| formula | symmetry | method | % change in a per 1% change in cell volume | Δc/c (%) per 1% ΔV/V |
|---|---|---|---|---|
| NiBa3Sb2O9 | P6_3/mmc | r²SCAN+U | 0.35 | 0.31 |
| Mg2B24C | P-4n2 | DFT (r2SCAN) | 0.33 | 0.35 |